First-principles data

r²SCAN predicts that F8 La1 Na2 Sr1 (I-4m2, No. 119) has a shortest La–F distance of 2.41 Å, a shortest Na–F distance of 2.45 Å and a shortest Sr–F distance of 2.48 Å. r²SCAN gives Al5 Cr1 Rh1 (P4/mmm, No. 123) a shortest Rh–Al distance of 2.49 Å, an Al–Al nearest-neighbor distance of 2.76 Å and a shortest Cr–Al distance of 2.76 Å. r²SCAN predicts that Pd1 Zn1 Zr2 (P4/mmm, No. 123) has a shortest Zr–Pd distance of 2.90 Å and a shortest Zr–Zn distance of 2.90 Å. r²SCAN predicts that La2MnPt3Ga4 (P-4m2) has a shortest Pt–Ga distance of 2.53 Å, a shortest Mn–Ga distance of 2.59 Å and a shortest La–Pt distance of 3.26 Å. r²SCAN gives Sm5Ir3 (P4/ncc) a shortest Sm–Ir distance of 2.90 Å. r²SCAN predicts that Ca1 Hf2 Zn9 (R-3m, No. 166) has a Zn–Zn nearest-neighbor distance of 2.55 Å, a shortest Hf–Zn distance of 2.95 Å and a shortest Ca–Zn distance of 3.02 Å. r²SCAN+rVV10 predicts that C8H12Br2N5ORe (P-1, No. 2) has a shortest C–H distance of 1.09 Å, a shortest C–N distance of 1.15 Å, a shortest O–N distance of 1.19 Å, a shortest Re–N distance of 1.75 Å and a shortest Re–Br distance of 2.58 Å. r²SCAN predicts that Sc2O2Te (P63/mmc) has a shortest Sc–O distance of 2.10 Å and a shortest Sc–Te distance of 2.99 Å. r²SCAN predicts that Ag1 Al12 Mg16 (Cm, No. 8) has an Al–Al nearest-neighbor distance of 2.66 Å, a shortest Ag–Al distance of 2.71 Å, a shortest Mg–Al distance of 2.84 Å and a Mg–Mg nearest-neighbor distance of 3.01 Å. r²SCAN gives Pd2 Sb1 Te2 (C2/m, No. 12) a shortest Pd–Sb distance of 2.69 Å and a shortest Pd–Te distance of 2.70 Å. r²SCAN predicts that Hf1 S2 Sn1 (R-3m, No. 166) has a shortest Hf–S distance of 2.54 Å and a shortest Sn–S distance of 2.87 Å. r²SCAN predicts that Al1 Au4 Mg2 Y1 (R-3m, No. 166) has a shortest Au–Al distance of 2.68 Å, a shortest Mg–Au distance of 2.73 Å and a shortest Y–Au distance of 3.05 Å.